- Zn2InTeO6 (space group C2/c): DFT-r2SCAN E_above_hull 119 meV atom⁻¹, cohesive energy (E_coh) 3.88 eV/atom, density 6.14 g/cm3, E_form (SOC) -1.407 eV/atom
- Sr3AsP (space group P2_1/c): r²SCAN+rVV10 E_above_hull 30 meV atom⁻¹, cohesive energy (E_coh) 3.77 eV/atom, density 3.89 g/cm3